We ran DFT-r2SCAN on Ge1 Mo1 O6 Sn1 (space group P4_2nm, no. 102) and found that its VB1–VB2 splitting in the spin channel of the VBM is 0.00 eV.
We ran r²SCAN+U on F12 Fr2 K1 V3 (space group R-3, no. 148) and found that its VB1–VB2 splitting in the spin channel of the VBM is 0.00 eV.
We ran DFT-r2SCAN on Au1 Bi1 Gd2 O6 (space group P-1, no. 2) and found that its VB1–VB2 splitting in the spin channel of the VBM is 0.11 eV.
When Fe2 S4 Tl3 (space group Pnma, no. 62) is calculated with DFT-r2SCAN, the VB1–VB2 splitting in the spin channel of the VBM is 0.00 eV.
We ran r²SCAN+rVV10 on Cs1 Mn1 Se3 Sm1 (space group Cmcm, no. 63) and found that its VB1–VB2 splitting in the spin channel of the VBM is 0.00 eV.
When Ag3 Cs1 F6 (space group P1, no. 1) is calculated with DFT-r2SCAN, the VB1–VB2 splitting in the spin channel of the VBM is 0.24 eV.
When Be1 Cr2 O6 Pa1 (space group P1, no. 1) is calculated with r²SCAN+U, the VB1–VB2 splitting in the spin channel of the VBM is 0.97 eV.
When Cs2SrPuO4 (space group P2/m) is calculated with DFT-r2SCAN, the VB1–VB2 splitting in the spin channel of the VBM is 0.13 eV.
When Gd2 O11 Ti4 (space group C2/c, no. 15) is calculated with DFT-r2SCAN, the VB1–VB2 splitting in the spin channel of the VBM is 0.00 eV.
When TlNiIrCl6 (space group P312) is calculated with r²SCAN+U+rVV10, the VB1–VB2 splitting in the spin channel of the VBM is 0.00 eV.
We ran r²SCAN+rVV10 on Cl5 F1 K2 Re1 (space group I4mm, no. 107) and found that its VB1–VB2 splitting in the spin channel of the VBM is 0.16 eV.
When Na1 Ni1 O8 S2 (space group P-3, no. 147) is calculated with r²SCAN+U, the VB1–VB2 splitting in the spin channel of the VBM is 0.09 eV.